First-principles data

| crystal | functional | remark | valence offset (film less substrate) [eV] | conduction offset (film less substrate) [eV] |
|---|---|---|---|---|
| trigonal Nd₂O₂S(0001)/rhombohedral Al₂O₃(0001) heterojunction | r2SCAN+rVV10 with HSE06 band edges | 4f levels left out | 1.49 | -2.81 |